Simulation summary

formula, space group, theory, result
tetragonal TaNi3, -, r²SCAN, cell volume V 96.00 Å³; number of atoms in the cell 8; volume per atom 12.00 Å³
Li2CdGeSe4, I-42m, GGA-PBEsol, cell volume V (Z = 2) 343.9 Å³
La3In, P6_3/mmc, GGA-PBEsol, cell volume V 246.5 Å³; number of formula units Z 2
Cd31Be8RhTe40, P1, r2SCAN+rVV10, cell volume V (Z = 1) 2519 Å³
La4GaSb, C2/c, MACE-MPA-0 (machine-learned potential), cell volume V 747.1 Å³; number of atoms in the cell 24; volume per atom 31.13 Å³
rock-salt LiCl, Fm-3m, optB88-vdW, cell volume V 136.3 Å³; number of atoms in the cell 8
Ta2Ti2Cu3, P3m1, HSE, cell volume V 104.5 Å³; number of formula units Z 1
Rb3BiAs6Se12, P-3, PET-OMat-S (machine-learned potential), cell volume V 728.1 Å³; number of formula units Z 1
AuScO2, R-3m, HSE, cell volume V (hexagonal axes) 165.9 Å³; number of atoms in the cell 12
Li2MnOF3, C2/m, r2SCAN+U, cell volume V (28 atoms) 286.2 Å³
V2O5, C2/m, r2SCAN+D4, cell volume V 683.2 Å³; number of formula units Z 8; volume per atom 12.20 Å³
Al2BAs2Sb, Imm2, revTPSS, cell volume V (Z = 2) 256.6 Å³; volume per atom 21.38 Å³
Li8Ga, I4/mmm, GGA-PBEsol, cell volume V 327.2 Å³; number of formula units Z 2; volume per atom 18.18 Å³
Ta2Ru, C2/m, PET-OMat-S (machine-learned potential), cell volume V 202.0 Å³; number of formula units Z 4
Pd2Bi, Cmc2_1, SOGGA, cell volume V (24 atoms) 437.4 Å³
KMgIrCl6, P-31c, r2SCAN+rVV10, cell volume V (Z = 2) 466.0 Å³